Computed values

OFR2 gives Ta3W2 [R-3m] a unit cell volume (hexagonal axes, Z = 3) of 252.9 Å³. GGA-PBEsol predicts that AlB2N2P [I-4m2] has a unit cell volume (Z = 2) of 111.6 Å³. r²SCAN gives YCu3Ga4O12 [Im-3] a cell volume V of 387.2 Å³ and a number of atoms in the cell of 40. GGA-PBEsol predicts that Mg4CdSnO6 [P-3m1] has a cell volume of 131.4 Å³ and a number of atoms in the cell of 12. MACE-MPA-0 (machine-learned potential) gives TaCo3 [Pmmn] a cell volume V of 97.77 Å³, a number of atoms in the cell of 8 and a volume per atom of 12.22 Å³. GGA-PBEsol gives zinc-blende HfC a cell volume of 124.7 Å³ and a number of formula units Z of 4. GGA-PBE gives PbFe12O19 [P63/mmc] a conventional cell volume (Z = 2) of 688.0 Å³. r²SCAN predicts that Ti8Si2Sb [C2/m] has a conventional cell volume of 367.4 Å³, a number of atoms in the cell of 22 and a volume per atom of 16.70 Å³. DFT-LDA predicts that CdZnTe2 [P3m1] has a unit cell volume of 121.8 Å³, a number of formula units Z of 1 and a volume per atom of 30.46 Å³. r²SCAN gives NbPt2 [Immm] a unit cell volume of 94.95 Å³ and a number of atoms in the cell of 6. SevenNet-l3i5 (machine-learned potential) predicts that VWC2 [P-6m2] has a conventional cell volume of 45.63 Å³ and a number of atoms in the cell of 4. r²SCAN predicts that NbNiAg [P63/mmc] has a volume of the unit cell of 89.15 Å³, a number of formula units Z of 2 and a volume per atom of 14.86 Å³. r²SCAN predicts that BaMnAl3 [Pm-3m] has a unit cell volume (Z = 1) of 107.6 Å³. MACE-MPA-0 (machine-learned potential) gives TiVO4 [Cmmm] a unit cell volume (Z = 2) of 127.0 Å³. MACE-MPA-0 (machine-learned potential) predicts that Li2TaSbO6 [R3] has a unit cell volume (hexagonal axes) of 325.2 Å³ and a number of atoms in the cell of 30. DFT-LDA predicts that ordered Mo2Si0.5Ge0.5 [I422] has a cell volume V of 172.2 Å³ and a number of atoms in the cell of 12. r²SCAN predicts that Ac3Nb2N5S2 [I4/mmm] has a cell volume V of 413.5 Å³, a number of atoms in the cell of 24 and a volume per atom of 17.23 Å³. GGA-PBEsol gives Be9MgGa2 [P-62m] a volume of the unit cell of 132.8 Å³ and a number of formula units Z of 1. r2SCAN+rVV10 gives Sr4SnTe5 [R-3m] a unit cell volume (hexagonal axes) of 1084 Å³ and a number of atoms in the cell of 30. GGA-PBEsol gives Fe [Fm-3m] (remark: doubtful) a conventional cell volume (4 atoms) of 39.46 Å³. rSCAN gives InGaAlAs3 [P3m1] a unit-cell volume (6 atoms) of 147.8 Å³ and a volume per atom of 24.63 Å³. r²SCAN predicts that CsZr28Se30 [Pmm2] has a unit cell volume of 1257 Å³ and a number of atoms in the cell of 59. r²SCAN predicts that Fe4NiPt4 [I4/mmm] has a unit cell volume of 245.2 Å³ and a number of atoms in the cell of 18. r²SCAN gives wurtzite InN [P63mc] a unit cell volume (Z = 2) of 62.64 Å³. r2SCAN+rVV10 gives EuCuSn [P63/mmc] a unit cell volume of 144.8 Å³ and a number of atoms in the cell of 6. r²SCAN predicts that Ta2NbV [P4/mmm] has a cell volume (4 atoms) of 68.44 Å³. r2SCAN+rVV10 predicts that As2Se3 [C2/m] has a unit cell volume (Z = 4) of 484.0 Å³. r²SCAN predicts that BaNiS2 [Cmcm] has a unit-cell volume of 361.8 Å³, a number of formula units Z of 4 and a volume per atom of 22.61 Å³. r²SCAN predicts that LaYAu8Ag4 [P4/mmm] has a conventional cell volume of 277.1 Å³ and a number of atoms in the cell of 14. r²SCAN gives CaRh3B2 [P6/mmm] a unit-cell volume of 78.06 Å³ and a number of atoms in the cell of 6. MACE-MPA-0 (machine-learned potential) predicts that Sc4SbS3 [Pmm2] has a conventional cell volume of 161.5 Å³ and a number of atoms in the cell of 8. GGA-PBEsol gives RaCrSe3 [Pnma] a volume of the conventional unit cell of 488.0 Å³ and a number of formula units Z of 4.